orthorhombic Sn$_2$H$_3$Br [Cmcm] by r2SCAN+rVV10 (remark: doubtful) → electron band mass 0.44 m_0
monoclinic Pb$_3$S$_2$Br$_2$ [C2/m] by r²SCAN → electron band mass 0.34 m_0
monoclinic zinc antimonate (ZnSb$_2$O$_6$) [C2/m], P = 15 GPa by r²SCAN → electron band mass 0.27 m_0
LiAlSe2 [Aem2] by SCAN → electron band mass 0.34 m_0
tetragonal La$_2$Hf$_2$O$_5$Se$_2$ [I4/mmm] by r²SCAN → electron band mass 0.61 m_0
monoclinic K$_4$NiPd$_3$O$_8$ [C2/m] by r2SCAN+U → electron band mass 1.30 m_0
triclinic C$_{20}$H$_{24}$Mo$_2$N$_2$O$_8$ [P-1] by r2SCAN+rVV10 → electron band mass 3.30 m_0
trigonal hafnium molybdate (HfMo$_2$O$_8$) [P-3m1] by sX-LDA → electron band mass 0.82 m_0
Ba3CaS4 [Cmmm] by r²SCAN (remark: doubtful) → electron band mass 0.45 m_0
tetragonal AuInI$_4$ [I-4] by r2SCAN+rVV10 → electron band mass 0.40 m_0
monoclinic K$_6$Ti$_2$OS$_6$ [P2$_1$/c] by r2SCAN+rVV10 → electron band mass 5.80 m_0
monoclinic C$_4$H$_3$BrN$_2$ [P2$_1$/c], P = 2 GPa by r2SCAN+D4 → electron band mass 3.22 m_0
CH3NdO7S [P41] by r2SCAN+rVV10 → electron band mass 6.70 m_0
cubic LiAg$_3$ZrSe$_4$ [P-43m] by HSE06 → electron band mass 0.33 m_0
monoclinic Rb$_2$Sc$_2$TiS$_6$ [C2/m] by r2SCAN+rVV10 → electron band mass 1.50 m_0
tetragonal Ra$_3$Y$_2$O$_5$Cl$_2$ [I4/mmm] by r²SCAN → electron band mass 0.49 m_0
monoclinic ErI$_2$Br [C2/m] by r2SCAN+rVV10 → electron band mass 1.10 m_0
trigonal NaLi$_2$AcP$_2$ [P-3m1] by SCAN → electron band mass 0.49 m_0
orthorhombic Rb$_4$ClF$_3$ [Cmmm] by r2SCAN+rVV10 → electron band mass 0.47 m_0
monoclinic SrGa$_2$Ge$_2$O$_8$ [P2$_1$/c] by r²SCAN → electron band mass 0.42 m_0
monoclinic K$_2$TlInI$_4$ [P2/m] by r2SCAN+rVV10 → electron band mass 0.41 m_0
tetragonal Cu$_2$BeGeTe$_4$ [I-4] by HSE06 with spin-orbit coupling where it matters, over all directions → electron band mass 0.25 m_0
monoclinic C$_{38}$H$_{22}$ [P2$_1$/c] by r²SCAN (remark: doubtful: the result may have an error that comes from the set-up or the analysis) → electron band mass 3.26 m_0
tetragonal Ag$_2$HgSiTe$_4$ [I-42m] by r²SCAN (remark: doubtful: the gap is so narrow that the bands may be inverted) → electron band mass 0.04 m_0
orthorhombic Cd$_2$PtO$_4$ [Pbam] by TASK → electron band mass 0.30 m_0
monoclinic CuMgMn$_3$O$_8$ [C2/m] by r2SCAN+U → electron band mass 3.00 m_0
monoclinic AlRhCl$_6$ [C2] by r2SCAN+rVV10 → electron band mass 4.40 m_0
orthorhombic (H$_3$O)LiSO$_4$ [Pna2$_1$] by r²SCAN → electron band mass 0.59 m_0
orthorhombic Sr$_3$GeS$_4$ [Pmmm] by r2SCAN+rVV10 → electron band mass 0.24 m_0
trigonal Ba$_3$P$_6$O$_6$N$_8$ [P-3] by r²SCAN → electron band mass 1.30 m_0
trigonal Pb$_3$SnCd$_2$Se$_6$ [P-3m1] by r²SCAN → electron band mass 0.23 m_0
rhombohedral Li$_2$LaIO$_6$ [R-3] by r²SCAN → electron band mass 1.40 m_0